Hf2Si on SiGe(110); r2SCAN with HSE06 band edges; Φ_Bn: 0.56 eV; Φ_Bp: 0.47 eV